{"formula": "PtP2O7", "sg": "P2_1/c", "xc": "DFT (r2SCAN)", "position of the strongest infrared absorption band [1/cm]": 1005, "intensity of the strongest IR band [km/mol]": 1914, "total infrared absorption intensity [km/mol]": 10623, "maximum polar-mode LO frequency ωLO [1/cm]": 1185}
{"formula": "ZnSe", "sg": "R3m", "xc": "DFT (r2SCAN)", "position of the strongest infrared absorption band [1/cm]": 206, "intensity of the strongest IR band [km/mol]": 130, "total infrared absorption intensity [km/mol]": 338, "maximum polar-mode LO frequency ωLO [1/cm]": 249, "experiment": "ZnSe (zincblende, F-43m): zone-centre LO phonon 250 cm⁻¹ (298 K)"}
{"formula": "Ca4EuO(BO3)3", "sg": "Cm", "xc": "r2SCAN and HSE06", "position of the strongest infrared absorption band [1/cm]": 1250, "intensity of the strongest IR band [km/mol]": 3138, "total infrared absorption intensity [km/mol]": 13652, "maximum polar-mode LO frequency ωLO [1/cm]": 1359}
{"formula": "P2TeSe6", "sg": "R3", "xc": "r2SCAN+rVV10 and r2SCAN", "position of the strongest infrared absorption band [1/cm]": 426, "intensity of the strongest IR band [km/mol]": 1555, "total infrared absorption intensity [km/mol]": 3955, "maximum polar-mode LO frequency ωLO [1/cm]": 468}
{"formula": "Cu2Al2Te3Se", "sg": "C2", "xc": "r2SCAN+rVV10 and r2SCAN", "position of the strongest infrared absorption band [1/cm]": 328, "intensity of the strongest IR band [km/mol]": 462, "total infrared absorption intensity [km/mol]": 1683, "maximum polar-mode LO frequency ωLO [1/cm]": 352}
{"formula": "CaInGaO4", "sg": "Cmcm", "xc": "DFT (r2SCAN)", "position of the strongest infrared absorption band [1/cm]": 453, "intensity of the strongest IR band [km/mol]": 1146, "total infrared absorption intensity [km/mol]": 4107, "maximum polar-mode LO frequency ωLO [1/cm]": 719}
{"formula": "Ni(HSeO3)2·4H2O", "sg": "C2/c", "xc": "r2SCAN+U+rVV10 and HSE06", "position of the strongest infrared absorption band [1/cm]": 3190, "intensity of the strongest IR band [km/mol]": 5689, "total infrared absorption intensity [km/mol]": 28160, "maximum polar-mode LO frequency ωLO [1/cm]": 3501}
{"formula": "Sc3RhS6", "sg": "R-3", "xc": "DFT (r2SCAN)", "position of the strongest infrared absorption band [1/cm]": 316, "intensity of the strongest IR band [km/mol]": 1598, "total infrared absorption intensity [km/mol]": 6882, "maximum polar-mode LO frequency ωLO [1/cm]": 375}
{"formula": "Li4Al3Ge3O12I", "sg": "P-43n", "xc": "DFT (r2SCAN)", "position of the strongest infrared absorption band [1/cm]": 822, "intensity of the strongest IR band [km/mol]": 5529, "total infrared absorption intensity [km/mol]": 12492, "maximum polar-mode LO frequency ωLO [1/cm]": 907}
{"formula": "Ag2CuFeF7", "sg": "C2/c", "xc": "r2SCAN+U and HSE06", "position of the strongest infrared absorption band [1/cm]": 480, "intensity of the strongest IR band [km/mol]": 594, "total infrared absorption intensity [km/mol]": 2909, "maximum polar-mode LO frequency ωLO [1/cm]": 582}
{"formula": "BeZnSi2As4", "sg": "I-4", "xc": "DFT (r2SCAN)", "position of the strongest infrared absorption band [1/cm]": 476, "intensity of the strongest IR band [km/mol]": 645, "total infrared absorption intensity [km/mol]": 1783, "maximum polar-mode LO frequency ωLO [1/cm]": 515}